Computed values

At the DFT-r2SCAN level, K5TcO4Cl2 (Amm2) shows a nearest neighbours (Tc–O) of 1.83 Å, a nearest neighbours (K–O) of 2.66 Å and a nearest neighbours (K–Cl) of 3.00 Å.
At the DFT-r2SCAN level, Cu4S3Cl (Pmn21) shows a nearest neighbours (Cu–S) of 2.21 Å and a nearest neighbours (Cu–Cl) of 2.41 Å.
According to r²SCAN+rVV10, UBrClF (R3m) has a nearest neighbours (U–F) of 2.40 Å, a nearest neighbours (Cl–F) of 2.95 Å and a nearest neighbours (U–Br) of 3.10 Å.
According to DFT-r2SCAN, Ti2OF5 (I4/mmm) has a nearest neighbours (Ti–O) of 1.79 Å and a nearest neighbours (Ti–F) of 1.95 Å.
At the r²SCAN+rVV10 level, YbBiBr6 (ytterbium bismuth bromide) (R3) shows a nearest neighbours (Yb–Br) of 2.77 Å and a nearest neighbours (Bi–Br) of 2.86 Å.
At the DFT-r2SCAN level, Ni2IrInB (nickel iridium indium boride) (P4/mmm) shows a nearest neighbours (Ni–B) of 1.97 Å, a nearest neighbours (Ir–B) of 2.02 Å and a nearest neighbours (Ir–In) of 2.79 Å.
According to DFT-r2SCAN, SrAu11Ge (C2/m) has a nearest neighbours (Au–Ge) of 2.55 Å, a nearest neighbours (Au–Au) of 2.75 Å and a nearest neighbours (Sr–Au) of 3.41 Å.
At the DFT-r2SCAN level, Y6C2O2N (C2/m) shows a nearest neighbours (Y–N) of 2.36 Å, a nearest neighbours (Y–C) of 2.40 Å and a nearest neighbours (Y–O) of 2.48 Å.
According to DFT-r2SCAN, intermetallic Ni3RuAl4 (P4/mmm) has a nearest neighbours (Ni–Al) of 2.48 Å and a nearest neighbours (Ru–Al) of 2.53 Å.
According to r²SCAN+rVV10, Y6RhTe2 (P-62m) has a nearest neighbours (Y–Rh) of 2.83 Å and a nearest neighbours (Y–Te) of 3.23 Å.
According to r²SCAN+U, Cs4NaPu3O12 (cesium sodium plutonium oxide) (I4/m) has a nearest neighbours (Pu–O) of 1.83 Å, a nearest neighbours (Na–O) of 2.54 Å and a nearest neighbours (Cs–O) of 3.12 Å.
At the DFT-r2SCAN level, Sc3Fe2Ge7 (Cmmm) shows a nearest neighbours (Fe–Ge) of 2.25 Å and a nearest neighbours (Sc–Ge) of 2.90 Å.